DFT results

| crystal | theory | remark | result |
|---|---|---|---|
| α-W(100) on top of cubic Bi$_{4}$Si$_{3}$O$_{12}$(100) | r2SCAN+rVV10 | this method failed a lab check: work of separation | work of separation 2.46 J/m² |
| tetragonal BaAl$_{2}$Te$_{4}$(100) on top of zircon-type HfSiO$_{4}$(101) | r2SCAN+rVV10 | - | work of separation 0.635 J/m²; shortest distance across 2.65 Å; interface dipole 1.37 eV |
| tetragonal Mn$_{3}$Ga(001) on top of WC-type MoP(0001) | r2SCAN+rVV10 | - | work of separation 4.79 J/m²; shortest distance across 2.53 Å; contact potential -0.02 eV |
| orthorhombic Ca$_{2}$Ga$_{2}$O$_{5}$(010) on top of cubic ZnS(110) | r2SCAN+rVV10 | - | work of separation 1.22 J/m²; shortest distance across 1.96 Å; interface dipole -0.819 eV |
| orthorhombic BeSiN$_{2}$(010) on top of tetragonal ZrO$_{2}$(100) | r2SCAN+rVV10 | - | work of separation 1.99 J/m²; shortest distance across 1.59 Å; interface dipole 2.19 eV |
| orthorhombic Ba$_{3}$P$_{4}$(010) on top of tetragonal SnO$_{2}$(100) | r2SCAN+rVV10 | - | work of separation 1.11 J/m²; shortest distance across 2.48 Å; interface dipole -2.63 eV |
| cubic SrN$_{2}$O$_{6}$(111) on top of trigonal SrZn$_{2}$As$_{2}$(0001) | r2SCAN+rVV10 | - | work of separation 0.283 J/m²; shortest distance across 2.22 Å; interface dipole -0.0954 eV |
| mullite-type Bi$_{2}$Al$_{4}$O$_{9}$(010) on top of monoclinic TiS$_{3}$(10$\bar{1}$), fit 2 | r2SCAN+rVV10 | - | work of separation 0.199 J/m²; shortest distance across 3.03 Å; interface dipole -0.189 eV |
| cubic RbF(100) on top of cubic GaAs(100) | r2SCAN+rVV10 | - | work of separation 0.538 J/m²; shortest distance across 2.04 Å; interface dipole -2.66 eV |
| Pm-3m SrTiO3(100) on Pm-3m LaAlO3(100), fit 2 | r2SCAN+rVV10 | - | work of separation 2.91 J/m²; shortest distance across 1.84 Å; interface dipole -2.53 eV |
| trigonal MgCl$_{2}$(0001) on top of rhombohedral BaTiF$_{6}$(11$\bar{2}$0) | r2SCAN+rVV10 | - | work of separation 0.16 J/m²; shortest distance across 2.93 Å; interface dipole -0.05 eV |
| monoclinic MoO$_{2}$(10$\bar{1}$) on top of cubic Laves phase HfMo$_{2}$(110) | r2SCAN+rVV10 | - | work of separation 3.43 J/m²; shortest distance across 2.07 Å; contact potential 2.20 eV |
| scheelite-type CaZnF$_{4}$(112) on top of orthorhombic K$_{2}$Se$_{3}$(110) | r2SCAN+rVV10 | - | work of separation 0.582 J/m²; shortest distance across 2.40 Å; interface dipole 0.945 eV |
| hexagonal Pd$_{2}$Si(0001) on top of trigonal Sb$_{2}$Te(0001) | r2SCAN+rVV10 | - | work of separation 1.18 J/m²; shortest distance across 2.57 Å; contact potential 0.33 eV |
| TiAl(101) on top of Li$_{2}$O(111) (antifluorite structure) | r2SCAN+rVV10 | this method failed a lab check: a work of adhesion's change between two substrates | work of separation 0.47 J/m²; work of adhesion (at most twice the metal's surface energy) 0.47 J/m²; contact angle 141 degrees |
| Fm-3m NiSi2(111) on P-3m1 Nd2O3(0001) | r2SCAN+rVV10 | this method failed a lab check: work of separation | work of separation 1.62 J/m² |